Crystal  Space group  Theory  Result
KSmS2  R-3m  r²SCAN+rVV10  avg. on-site spring constant k of K 41 N/m; avg. on-site spring constant k of Sm 134 N/m; avg. on-site spring constant k of S 93 N/m
RbGd₂CuS₄  Cmcm, #63  r2SCAN meta-GGA  avg. on-site spring constant k of Rb 41 N/m; avg. on-site spring constant k of Gd 127 N/m; avg. on-site spring constant k of Cu 61 N/m; avg. on-site spring constant k of S 107 N/m
SrHfTeO₆  P3̄1c, #163  r2SCAN meta-GGA  avg. on-site spring constant k of Sr 93 N/m; avg. on-site spring constant k of Hf 394 N/m; avg. on-site spring constant k of Te 756 N/m; avg. on-site spring constant k of O 227 N/m
ZnPdO₃  R3̄, #148  r2SCAN meta-GGA  avg. on-site spring constant k of Zn 137 N/m; avg. on-site spring constant k of Pd 593 N/m; avg. on-site spring constant k of O 226 N/m
Mg₃ZnO₄  R3̄m, #166  r2SCAN meta-GGA  avg. on-site spring constant k of Mg 188 N/m; avg. on-site spring constant k of Zn 145 N/m; avg. on-site spring constant k of O 186 N/m
ScAlN₂  Pmc2₁, #26  r2SCAN meta-GGA  avg. on-site spring constant k of Sc 294 N/m; avg. on-site spring constant k of Al 299 N/m; avg. on-site spring constant k of N 270 N/m
MnSO₄ (manganese(II) sulfate)  Pmn2₁, #31  r²SCAN+U  avg. on-site spring constant k of Mn 120 N/m; avg. on-site spring constant k of S 1233 N/m; avg. on-site spring constant k of O 363 N/m
SrAgNiF6  P21/c  r²SCAN+U  avg. on-site spring constant k of Ag 161 N/m; avg. on-site spring constant k of Sr 127 N/m; avg. on-site spring constant k of Ni 248 N/m; avg. on-site spring constant k of F 93 N/m
Ba7In(BO3)6  R-3  r2SCAN meta-GGA  avg. on-site spring constant k of Ba 84 N/m; avg. on-site spring constant k of In 225 N/m; avg. on-site spring constant k of B 560 N/m; avg. on-site spring constant k of O 262 N/m
K2AuBi  Cmcm  r²SCAN+rVV10  avg. on-site spring constant k of K 24 N/m; avg. on-site spring constant k of Au 65 N/m; avg. on-site spring constant k of Bi 90 N/m
Cs₂Li₂ThTe₄  C2/m, #12  r²SCAN+rVV10  avg. on-site spring constant k of Cs 25 N/m; avg. on-site spring constant k of Li 37 N/m; avg. on-site spring constant k of Th 134 N/m; avg. on-site spring constant k of Te 68 N/m
tetragonal molybdenum monoboride  -  r2SCAN meta-GGA  avg. on-site spring constant k of Mo 302 N/m; avg. on-site spring constant k of B 210 N/m
Li3Sc3ZrSe8  R-3m  r2SCAN meta-GGA  avg. on-site spring constant k of Li 16 N/m; avg. on-site spring constant k of Sc 115 N/m; avg. on-site spring constant k of Zr 143 N/m; avg. on-site spring constant k of Se 100 N/m
zavaritskite (BiOF)  P4/nmm  r2SCAN meta-GGA  avg. on-site spring constant k of Bi 163 N/m; avg. on-site spring constant k of O 121 N/m; avg. on-site spring constant k of F 47 N/m
InZr₃F₁₅  R3̄c, #167  r2SCAN meta-GGA  avg. on-site spring constant k of In 333 N/m; avg. on-site spring constant k of Zr 415 N/m; avg. on-site spring constant k of F 132 N/m
BaBe(PO₄)F  Cc, #9  r2SCAN meta-GGA  avg. on-site spring constant k of Ba 79 N/m; avg. on-site spring constant k of Be 280 N/m; avg. on-site spring constant k of P 1053 N/m; avg. on-site spring constant k of O 363 N/m; avg. on-site spring constant k of F 120 N/m